Computed values

DFT-r2SCAN run on Y2MnAg (P4/mmm, no. 123) finished: DOS at the Fermi level = 0.79 per eV per atom
DFT-r2SCAN run on Zr2NbSe4 (C2/m, no. 12) finished: Fermi-level DOS projected onto Zr 4d orbitals (per eV per Zr atom) = 0.71, Fermi-level DOS projected onto Nb 4d orbitals (per eV per Nb atom) = 0.44, Fermi-level DOS projected onto Se 4p orbitals (per eV per Se atom) = 0.086